First-principles data

With r2SCAN, we obtain for Al9 Ca1 Sr2 (R-3m, no. 166) an E above hull of 65 meV per atom, an atomisation energy per atom of 3.39 eV per atom, a total DOS at the Fermi energy of 0.41 per eV per atom, a γ_band of 11.5 mJ/(mol K²) and a crystal density of 2.95 g cm⁻³.
Calculations on Y3Ru2Sn7 (Cmmm) with r2SCAN yield an E above hull of 95 meV per atom, an atomisation energy per atom of 4.44 eV per atom, a total DOS at the Fermi energy of 0.56 per eV per atom, a γ_band of 15.8 mJ/(mol K²), a crystal density of 7.41 g cm⁻³ and an E_form (SOC) of -0.458 eV per atom.
Calculations on Br1 I5 Ti2 (Amm2, no. 38) (+1% biaxial strain in the (001) plane) with PBEsol+DMFT yield a γel of 49.368 mJ/(mol K²).
With r2SCAN, harmonic, we obtain for Al3 Cu1 La1 (I4mm, no. 107) an ω_upper/ω_lower of the lowest phonon gap (r2SCAN, 1 if none) of 1.07, a r2SCAN-calculated energy of zero-point motion of 37.5 meV per atom and a phonon entropy at 298 K calculated with r2SCAN of 146.0 J/(mol K).